Computed values

| formula | symmetry | case | theory | work function φ [eV] |
|---|---|---|---|---|
| Zr3Ti3SiAs2 | P-62m, no. 189 | (0001) surface, outermost layer Ti3As2, subsurface Zr3Si | DFT-r2SCAN | 3.9 |
| C15 TaCo2 | Fd-3m | (111) surface, ending in 3 Co over Ta | DFT-r2SCAN | 5.0 |
| Ti2NbZn | P4/mmm, no. 123 | (103) surface | DFT-r2SCAN | 4.0 |
| La6Bi2Sb3Se | C2/m, no. 12 | (001) surface, outermost layer Sb, subsurface La and Se | r2SCAN+rVV10 | 4.3 |
| YMgCu2 | P63/mmc, no. 194 | (0001) surface, outermost layer Y, subsurface Cu | DFT-r2SCAN | 2.6 |
| Y3AlC | Pm-3m, no. 221 | (210) surface, outermost layer Y2C, subsurface YAl | DFT-r2SCAN | 2.9 |
| Ca2Ir2In | - | slab cut parallel to the (100) plane, about 10 Å thick (on the ordered crystal's own axes), with Y for the outermost Ca | DFT-PBEsol | 3.4 |
| YTcRu | Cmcm, no. 63 | (100) surface | DFT-r2SCAN | 3.5 |
| La2Al2Sn | P4/mbm, no. 127 | (210) surface | DFT-r2SCAN | 3.6 |
| Ho3Pt2 | P4/mbm | (211) surface | DFT-r2SCAN | 3.3 |
| CsLa3SnTe3 | R3m | (11-20) surface | DFT-r2SCAN | 3.0 |
| Ni5InAl2 | Cmmm | (111) surface, no spin | DFT-r2SCAN | 4.5 |
| ScIn2N3 | P-3m1, no. 164 | (10-10) surface, 11.3 Å film | r2SCAN+D3(BJ)-ATM | 5.2 |
| Co2TiSi | Fm-3m, no. 225 | (110) surface | DFT-r2SCAN | 4.4 |
| TiNi2Cu | P4/mmm | (110) surface, 8.6 Å film | HSE12 | 4.5 |
| LaRu2P2 | I4/mmm, no. 139 | (101) surface, 11.3 Å film | vdW-DF-cx | 4.5 |